Calculated properties

When Zr3TaRu4 (space group #166) is calculated with r2SCAN (remark: metallic, and in good metals electrons carry most of the heat), the B/G is 2.52, the longitudinal sound velocity vL is 5.49 km s⁻¹, the transverse wave speed cT is 2.80 km s⁻¹, the mean acoustic wave velocity is 3.14 km s⁻¹, the characteristic Debye temperature Θ is 364 K and the κ_min is 0.94 W/(m K).
We ran r2SCAN on Zr4TaFe5 (space group P4/mmm) and found that its theoretical band gap is 0.00 eV.